Computed values

* orthorhombic CoCu$_{3}$ (space group No. 65): PBEsol cell volume V (Z = 2) 88.57 Å³